First-principles data

Sc2MnFeCGe2 (space group Cm), (010) surface, 7.3 Å film by DFT-PBEsol => magnetic moment per atom 0.4 μB/atom
tetragonal Sc₅MgIr₄ (space group P4/mmm) by DFT-r2SCAN (remark: metallic, and in good metals electrons carry most of the heat) => B/G 2.17, longitudinal elastic wave velocity (v_l) 4.24 km s⁻¹, v_t 2.27 km s⁻¹, average sound speed v_avg 2.53 km s⁻¹, Θ_D 288 K, κ_min 0.71 W/m·K
amorphous indium-selenium (17 at.% In and 83 at.% Se) by r2SCAN+rVV10 (remark: a learned potential made the glass) => c_v (harmonic, 100 K) 0.217 J g⁻¹ K⁻¹, c_v (harmonic, 150 K) 0.252 J g⁻¹ K⁻¹, c_v (harmonic, 200 K) 0.268 J g⁻¹ K⁻¹, c_v (harmonic, 250 K) 0.277 J g⁻¹ K⁻¹, c_v (harmonic, 300 K) 0.281 J g⁻¹ K⁻¹, c_v (harmonic, 400 K) 0.286 J g⁻¹ K⁻¹
hexagonal LiTiNO (space group P6̄m2) by rMS-RPBEl => theoretical minimum vertical band gap 0.858 eV
triclinic NiCr₃(PO₄)₆ (space group P1) by r2SCAN+U => N(E_F) 0.19 per eV per atom
CaSi2O5 (space group P-1), N on O's site, site 2i at 0.48 0.28 0.12, in the growth that favours it most by r2SCAN with HSE06 band edges => defect formation energy at mid-gap 1.10 eV
orthorhombic ZnInF₃ (space group Cmcm) by r2SCAN+rVV10 => rate of change of the band gap with pressure -152 meV/GPa, theoretical ∂E_g/∂(ln V) 4.48 eV, theoretical direct-gap volume deformation potential a_V 4.48 eV, bulk modulus under hydrostatic loading 29.5 GPa
tetragonal Sr₃CaSn₁₂ (space group P4/mmm) by DFT-r2SCAN => lightness in the CIE L*a*b* color space 93, color coordinate a* -1, CIELAB yellow-blue coordinate b* 2, CIE 1976 a,b chroma 3
monoclinic CaAu₂Sn₃ (space group C2/m) by DFT-r2SCAN => K_0 60 GPa
cubic Cd₆RhO₈ (space group Fm3̄m) by DFT-r2SCAN => N(E_F) 0.22 per eV per atom
Au5Si (space group P1) by DFT-r2SCAN => shear elastic modulus 24.5 GPa, E-modulus 68.1 GPa, Poisson ratio 0.39, crystallographic density D_x 15.1 g/cm3, bulk modulus under hydrostatic loading 98.9 GPa, Ranganathan–Ostoja-Starzewski anisotropy index 1.2
Cr2RhB2 (space group Immm) by DFT-r2SCAN => magnetic moment per atom 0.0 μB/atom